Computed values

Rb₆OTe₂ in P-3m1, #164; r²SCAN+rVV10; rms atomic displacement of rubidium per Cartesian direction at 0 K: 0.057 Å; rms atomic displacement of oxygen per Cartesian direction at 0 K: 0.071 Å; rms atomic displacement of tellurium per Cartesian direction at 0 K: 0.047 Å
Ba4Bi2O in I4mm; r²SCAN+rVV10; rms atomic displacement of barium per Cartesian direction at 0 K: 0.043 Å; rms atomic displacement of bismuth per Cartesian direction at 0 K: 0.038 Å; rms atomic displacement of oxygen per Cartesian direction at 0 K: 0.070 Å
Sr₂Ca₂Bi₂O in I4/mmm, #139; r²SCAN+rVV10; rms atomic displacement of strontium per Cartesian direction at 0 K: 0.045 Å; rms atomic displacement of calcium per Cartesian direction at 0 K: 0.051 Å; rms atomic displacement of bismuth per Cartesian direction at 0 K: 0.034 Å; rms atomic displacement of oxygen per Cartesian direction at 0 K: 0.066 Å
GdBiO₃ in R-3, #148; r²SCAN; rms atomic displacement of gadolinium per Cartesian direction at 0 K: 0.032 Å; rms atomic displacement of bismuth per Cartesian direction at 0 K: 0.032 Å; rms atomic displacement of oxygen per Cartesian direction at 0 K: 0.062 Å
Ba₂CuO₂F in R-3m, #166; r²SCAN; rms atomic displacement of barium per Cartesian direction at 0 K: 0.042 Å; rms atomic displacement of copper per Cartesian direction at 0 K: 0.052 Å; rms atomic displacement of oxygen per Cartesian direction at 0 K: 0.065 Å; rms atomic displacement of fluorine per Cartesian direction at 0 K: 0.081 Å
LaAsO₃ in P2₁/c, #14; r²SCAN; rms atomic displacement of lanthanum per Cartesian direction at 0 K: 0.034 Å; rms atomic displacement of arsenic per Cartesian direction at 0 K: 0.037 Å; rms atomic displacement of oxygen per Cartesian direction at 0 K: 0.062 Å
B2 LaMg in Pm-3m, #221; r²SCAN; rms atomic displacement of lanthanum per Cartesian direction at 0 K: 0.044 Å; rms atomic displacement of magnesium per Cartesian direction at 0 K: 0.068 Å
BaTiO₃ in C2/c, #15; r²SCAN; rms atomic displacement of barium per Cartesian direction at 0 K: 0.038 Å; rms atomic displacement of titanium per Cartesian direction at 0 K: 0.041 Å; rms atomic displacement of oxygen per Cartesian direction at 0 K: 0.062 Å
In2VO5 in Pna21; r²SCAN+U; rms atomic displacement of indium per Cartesian direction at 0 K: 0.034 Å; rms atomic displacement of vanadium per Cartesian direction at 0 K: 0.037 Å; rms atomic displacement of oxygen per Cartesian direction at 0 K: 0.055 Å
cristobalite-type BPO4 in I-4; r²SCAN; rms atomic displacement of boron per Cartesian direction at 0 K: 0.050 Å; rms atomic displacement of phosphorus per Cartesian direction at 0 K: 0.038 Å; rms atomic displacement of oxygen per Cartesian direction at 0 K: 0.053 Å
YTiSbO₆ in P312, #149; r²SCAN; rms atomic displacement of yttrium per Cartesian direction at 0 K: 0.037 Å; rms atomic displacement of titanium per Cartesian direction at 0 K: 0.040 Å; rms atomic displacement of antimony per Cartesian direction at 0 K: 0.030 Å; rms atomic displacement of oxygen per Cartesian direction at 0 K: 0.054 Å
2-MnP4 in P-1; r²SCAN; rms atomic displacement of manganese per Cartesian direction at 0 K: 0.034 Å; rms atomic displacement of phosphorus per Cartesian direction at 0 K: 0.042 Å
CuAl3As2Se2 in P-4m2; r²SCAN; rms atomic displacement of copper per Cartesian direction at 0 K: 0.054 Å; rms atomic displacement of aluminum per Cartesian direction at 0 K: 0.052 Å; rms atomic displacement of arsenic per Cartesian direction at 0 K: 0.041 Å; rms atomic displacement of selenium per Cartesian direction at 0 K: 0.042 Å
BaNiF₅ in P2₁2₁2₁, #19; r²SCAN+U; rms atomic displacement of barium per Cartesian direction at 0 K: 0.038 Å; rms atomic displacement of nickel per Cartesian direction at 0 K: 0.039 Å; rms atomic displacement of fluorine per Cartesian direction at 0 K: 0.064 Å
monoclinic SiP₂O₇; r²SCAN; rms atomic displacement of silicon per Cartesian direction at 0 K: 0.040 Å; rms atomic displacement of phosphorus per Cartesian direction at 0 K: 0.036 Å; rms atomic displacement of oxygen per Cartesian direction at 0 K: 0.054 Å
BaYCuCoO5 in P4mm; r²SCAN+U; rms atomic displacement of barium per Cartesian direction at 0 K: 0.037 Å; rms atomic displacement of yttrium per Cartesian direction at 0 K: 0.036 Å; rms atomic displacement of copper per Cartesian direction at 0 K: 0.039 Å; rms atomic displacement of cobalt per Cartesian direction at 0 K: 0.037 Å; rms atomic displacement of oxygen per Cartesian direction at 0 K: 0.058 Å